Formula & Space group & Functional & Remark & Result \\
\hline
monoclinic Ca$_{4}$Al$_{3}$GaO$_{10}$ & C2/m & r2SCAN & - & ω$_{max}$(Γ) of the simulation cell 817.4 cm⁻¹; ΔH$_{mix}$ relative to Ca$_{2}$Al$_{2}$O$_{5}$ (Fmmm) and Ca$_{2}$Ga$_{2}$O$_{5}$ (Fmmm) 5.762 meV/atom \\
monoclinic Ba$_{2}$Co(BO$_{3}$)$_{2}$ & C2/m & r2SCAN+U & without LO-TO splitting & highest phonon wavenumber at q = 0 (without LO–TO splitting) 1219 cm⁻¹ \\